Computed values

formula  symmetry  case  method  remark  result
monoclinic Ca₃CuIrO₆  C2/c, no. 15  -  hybrid DFT (HSE06)  -  maximum absolute local magnetic moment on Cu (atomic-sphere integration) 0.70 Bohr magnetons; maximum absolute local magnetic moment on Ir (atomic-sphere integration) 0.50 Bohr magnetons; maximum absolute local magnetic moment on O (atomic-sphere integration) 0.11 Bohr magnetons
triclinic ClRuTe  P-1, no. 2  P-1 order with 62% unlike pairs  rev-vdW-DF2  doubtful: two programs disagree under rev-vdW-DF2  energy relative to the ordered C2/m structure 24.72 meV per atom
monoclinic Hf₂S₂Se₄V  C2, no. 5  -  r²SCAN+rVV10  -  frequency of the lowest Γ-point optical mode (negative values denote imaginary frequencies) 51.95 cm-1
orthorhombic CsI₃KLi  Cmcm, no. 63  -  r²SCAN with spin–orbit coupling  -  hole-band spin splitting 0.00 meV; k-linear spin-splitting coefficient of the valence band 0.00 eV Å; SOC-induced conduction-band spin splitting 0.00 meV; SOC-induced spin-splitting parameter α (conduction band) 0.00 eV Å